Calculated properties

compound & space group & theory & result \\
\hline
Y5N3Te3 & Cmcm & r²SCAN & conventional cell volume (44 atoms) 1209 Å³ \\
Ca2Cd2SiGe & Imma & PET-OMat-S (machine-learned potential) & unit cell volume 575.6 Å³; number of formula units Z 4 \\
rhombohedral AgLiTaNbO$_{6}$ & R3, no. 146 & SevenNet-l3i5+D3(BJ) (machine-learned potential) & cell volume (hexagonal axes, Z = 3) 368.9 Å³ \\
cubic HfZn$_{3}$ & Pm-3m, no. 221 & PET-OMAD-S (machine-learned potential) & conventional cell volume 63.40 Å³; number of atoms in the cell 4 \\
B2 thallous bromide & - & RPBE & cell volume (Z = 1) 74.24 Å³ \\
tetragonal Fe$_{2}$Co$_{5}$Ni & I4/mmm, no. 139 & PET-OMat-S (machine-learned potential) & unit-cell volume 176.5 Å³; number of atoms in the cell 16 \\
tetragonal AgCuHgSnSe$_{4}$ & I-4, no. 82 & r²SCAN & cell volume 421.5 Å³; number of formula units Z 2 \\
SrCa3Sn4O12 & Pm & r²SCAN+rVV10 & volume of the conventional unit cell 250.2 Å³; number of formula units Z 1 \\
hexagonal CaGaSn & P6$_{3}$/mmc, no. 194 & OFR2 & volume of the unit cell (Z = 4) 297.0 Å³ \\
MnNi2Zn & Fm-3m & r²SCAN & cell volume (Z = 4) 190.2 Å³ \\
alpha-V$_{4}$As$_{3}$ & Cmcm, no. 63 & r²SCAN & unit-cell volume (Z = 8) 859.6 Å³ \\
triclinic CdAlCl$_{4}$ & P-1, no. 2 & HSE06+D3 & cell volume V (Z = 2) 351.6 Å³ \\
cubic thallous oxide (Tl$_{2}$O) & Fm-3m, no. 225 & GGA-PBE & unit cell volume (Z = 4) 288.7 Å³ \\
tetragonal DyAgTe$_{2}$ & P-42$_{1}$m, no. 113 & GGA-PBEsol & conventional cell volume (8 atoms) 227.2 Å³ \\
orthorhombic LuMg$_{3}$Pt$_{3}$Sn$_{2}$ & Amm2, no. 38 & GGA-PBE & conventional cell volume (Z = 4) 722.5 Å³ \\
Ga3AlN4 & P3m1 & PET-OMat-S (machine-learned potential) & volume of the conventional unit cell (8 atoms) 91.75 Å³ \\